{"formula": "hexagonal PdO2 (palladium dioxide)", "sg": "P6_3mc", "case": "evaluated at temperature T = 300 K", "xc": "r2SCAN+rVV10", "median free path of the heat carriers [nm]": 220, "median speed of heat-carrying phonons [km s⁻¹]": 4.5, "median phonon scattering time for heat-carrying modes [ps]": 31}
{"formula": "KVP2S7", "sg": "C2", "case": "at 300 K", "xc": "DFT-r2SCAN", "median free path of the heat carriers [nm]": 1.5, "median speed of heat-carrying phonons [km s⁻¹]": 1.5, "median phonon scattering time for heat-carrying modes [ps]": 1.0}
{"formula": "GaTeCl", "sg": "Pnnm", "case": "at 600 K", "xc": "r2SCAN+rVV10", "median free path of the heat carriers [nm]": 11, "median speed of heat-carrying phonons [km s⁻¹]": 1.6, "median phonon scattering time for heat-carrying modes [ps]": 5.4}
{"formula": "Bi4Ti3O12", "sg": "Cc", "case": "at 300 K", "xc": "DFT-r2SCAN", "median free path of the heat carriers [nm]": 0.69, "median speed of heat-carrying phonons [km s⁻¹]": 1.4, "median phonon scattering time for heat-carrying modes [ps]": 0.74}
{"formula": "trigonal AgPtIrO6", "sg": "P-31c", "case": "evaluated at temperature T = 300 K", "xc": "DFT-r2SCAN", "median free path of the heat carriers [nm]": 40, "median speed of heat-carrying phonons [km s⁻¹]": 2.3, "median phonon scattering time for heat-carrying modes [ps]": 16}
{"formula": "cubic ordered Cd0.25Zn0.75Se", "sg": "P-43m", "case": "evaluated at temperature T = 300 K", "xc": "DFT-r2SCAN", "median free path of the heat carriers [nm]": 120, "median speed of heat-carrying phonons [km s⁻¹]": 2.2, "median phonon scattering time for heat-carrying modes [ps]": 55}
{"formula": "calcio-olivine (C2S)", "case": "evaluated at temperature T = 600 K", "xc": "DFT-r2SCAN", "median free path of the heat carriers [nm]": 13, "median speed of heat-carrying phonons [km s⁻¹]": 3.7, "median phonon scattering time for heat-carrying modes [ps]": 3.4}
{"formula": "LaEuI4", "sg": "C2/c", "case": "at 300 K", "xc": "r2SCAN+rVV10", "median free path of the heat carriers [nm]": 12, "median speed of heat-carrying phonons [km s⁻¹]": 1.5, "median phonon scattering time for heat-carrying modes [ps]": 7.4}
{"formula": "Sc2S3", "sg": "Pnma", "case": "at 300 K", "xc": "DFT-r2SCAN", "median free path of the heat carriers [nm]": 8.8, "median speed of heat-carrying phonons [km s⁻¹]": 2.9, "median phonon scattering time for heat-carrying modes [ps]": 2.8}
{"formula": "triclinic V2MoSiO6", "sg": "P1", "case": "evaluated at temperature T = 300 K", "xc": "r2SCAN+U", "median free path of the heat carriers [nm]": 58, "median speed of heat-carrying phonons [km s⁻¹]": 4.6, "median phonon scattering time for heat-carrying modes [ps]": 12}
{"formula": "Gd2SiO5", "sg": "P21/c", "case": "at 600 K", "xc": "DFT-r2SCAN", "median free path of the heat carriers [nm]": 3.3, "median speed of heat-carrying phonons [km s⁻¹]": 2.4, "median phonon scattering time for heat-carrying modes [ps]": 1.1}
{"formula": "orthorhombic UVSe3", "sg": "Pnma", "case": "evaluated at temperature T = 300 K", "xc": "DFT-r2SCAN", "median free path of the heat carriers [nm]": 22, "median speed of heat-carrying phonons [km s⁻¹]": 1.7, "median phonon scattering time for heat-carrying modes [ps]": 12}
{"formula": "tetragonal CaMnGe", "sg": "P4/nmm", "case": "evaluated at temperature T = 300 K", "xc": "DFT-r2SCAN", "median free path of the heat carriers [nm]": 22, "median speed of heat-carrying phonons [km s⁻¹]": 2.4, "median phonon scattering time for heat-carrying modes [ps]": 9.9}
{"formula": "barysilite Pb8MnSi6O21", "case": "evaluated at temperature T = 300 K", "xc": "r2SCAN+U", "median free path of the heat carriers [nm]": 7.7, "median speed of heat-carrying phonons [km s⁻¹]": 1.6, "median phonon scattering time for heat-carrying modes [ps]": 3.9}
{"formula": "D022 VPd3", "sg": "I4/mmm", "case": "evaluated at temperature T = 600 K", "xc": "DFT-r2SCAN", "median free path of the heat carriers [nm]": 5.7, "median speed of heat-carrying phonons [km s⁻¹]": 2.3, "median phonon scattering time for heat-carrying modes [ps]": 2.4}
{"formula": "tetragonal GaCrSbO6", "sg": "P4_2nm", "case": "evaluated at temperature T = 600 K", "xc": "r2SCAN+U", "median free path of the heat carriers [nm]": 19, "median speed of heat-carrying phonons [km s⁻¹]": 3.9, "median phonon scattering time for heat-carrying modes [ps]": 4.0}
{"formula": "orthorhombic MgFeF4", "sg": "Cmmm", "case": "evaluated at temperature T = 300 K", "xc": "r2SCAN+U", "median free path of the heat carriers [nm]": 13, "median speed of heat-carrying phonons [km s⁻¹]": 3.1, "median phonon scattering time for heat-carrying modes [ps]": 4.0}
{"formula": "orthorhombic BiInTe", "sg": "Pnma", "case": "evaluated at temperature T = 600 K", "xc": "r2SCAN+rVV10", "median free path of the heat carriers [nm]": 24, "median speed of heat-carrying phonons [km s⁻¹]": 1.2, "median phonon scattering time for heat-carrying modes [ps]": 18}
{"formula": "tetragonal AgAl5Te8", "sg": "P-42m", "case": "evaluated at temperature T = 600 K", "xc": "r2SCAN+rVV10", "median free path of the heat carriers [nm]": 13, "median speed of heat-carrying phonons [km s⁻¹]": 1.5, "median phonon scattering time for heat-carrying modes [ps]": 9.0}
{"formula": "monoclinic V5S8 (pentavanadium octasulfide)", "sg": "C2/m", "case": "evaluated at temperature T = 300 K", "xc": "DFT-r2SCAN", "median free path of the heat carriers [nm]": 46, "median speed of heat-carrying phonons [km s⁻¹]": 3.4, "median phonon scattering time for heat-carrying modes [ps]": 12}
{"formula": "Ba3Te2O9", "sg": "P63/mmc", "case": "at 300 K", "xc": "DFT-r2SCAN", "median free path of the heat carriers [nm]": 9.9, "median speed of heat-carrying phonons [km s⁻¹]": 2.2, "median phonon scattering time for heat-carrying modes [ps]": 4.9}
{"formula": "monoclinic Cu2CdSiTeS3", "sg": "Cm", "case": "evaluated at temperature T = 300 K", "xc": "DFT-r2SCAN", "median free path of the heat carriers [nm]": 150, "median speed of heat-carrying phonons [km s⁻¹]": 2.3, "median phonon scattering time for heat-carrying modes [ps]": 48}
{"formula": "hexagonal CsNiBr3 (cesium nickel tribromide)", "sg": "P6_3/mmc", "case": "evaluated at temperature T = 300 K", "xc": "r2SCAN+U+rVV10", "median free path of the heat carriers [nm]": 7.0, "median speed of heat-carrying phonons [km s⁻¹]": 1.5, "median phonon scattering time for heat-carrying modes [ps]": 4.0}
{"formula": "orthorhombic SrCaGe", "sg": "Pnma", "case": "evaluated at temperature T = 600 K", "xc": "DFT-r2SCAN", "median free path of the heat carriers [nm]": 8.5, "median speed of heat-carrying phonons [km s⁻¹]": 2.2, "median phonon scattering time for heat-carrying modes [ps]": 3.6}